When the (11-20) facet of HfTe (P-6m2) (11.1 Å film) is calculated with r²SCAN+SOC, the DOS within ~0.2 eV of E_F is 0.365 states/eV per atom. We ran r2SCAN on Pt2ZnGe2 (P-3m1) and found that its DOS within ~0.2 eV of E_F is 0.392 states/eV per atom, its single-crystal elastic constant C11 is 84.97 GPa, its single-crystal elastic constant C12 is 209.5 GPa, its single-crystal elastic constant C13 is 124.3 GPa, its single-crystal elastic constant C33 is 178.2 GPa and its single-crystal elastic constant C44 is 11.81 GPa. We ran mTASK on MgCu4S3Te2 (R3m) and found that its DOS within ~0.2 eV of E_F is 0.702 states/eV per atom. We ran PBEsol on Ir7Sn (Fm-3m) and found that its DOS within ~0.2 eV of E_F is 0.789 states/eV per atom, its arithmetic mean of the Voigt and Reuss shear moduli is 183.0 GPa, its polycrystalline Young's modulus (Hill) is 465.0 GPa, its single-crystal elastic constant C11 is 533.5 GPa, its single-crystal elastic constant C12 is 239.2 GPa and its single-crystal elastic constant C44 is 211.8 GPa. We ran r2SCAN on Nb2Ru (I4/mcm) and found that its DOS within ~0.2 eV of E_F is 0.982 states/eV per atom. When InGaTe (P3m1) is calculated with r2SCAN, the DOS within ~0.2 eV of E_F is 0.305 states/eV per atom and the Fermi velocity averaged over the Fermi surface is 8.125 10⁵ m/s. We ran PBEsol on Ir4Au5 (I4/mmm) (on the lattice of Ir4Pd5) and found that its DOS within ~0.2 eV of E_F is 0.709 states/eV per atom. We ran BLYP on Hf3Co2In3 (P-62m) and found that its DOS within ~0.2 eV of E_F is 0.502 states/eV per atom.